Computed values

With the study of a defect in DD-RSH-CAM (with r2SCAN's lattice and size correction), we obtain for interstitial Fe in Zn4Se3S [P-43m] a deepest defect level from the nearest band edge (DD-RSH-CAM) of 0.76 eV.